Simulation summary

formula  symmetry  method  remark  result  experiment
RbHg(NO2)3  R3  r²SCAN, static, by perturbation theory  -  powder's static d 2.91 pm/V; static d for like polarisations in the best direction 4.28 pm/V  -
GaBP2  R3m  PET-MAD-S 1.6+D3(BJ) (machine-learned potential)  without LO-TO splitting  highest zone-center phonon frequency 725 cm⁻¹  -
berndtite (tin disulfide)  P-3m1  PBE+D3(BJ)  -  bulk modulus 37 GPa  bulk modulus = 29 GPa (berndtite, single crystal, isothermal, linear P-V fit to 5 GPa, static compression)
TlLuF6  P-6  HSE06  -  calculated least direct gap 5.12 eV  -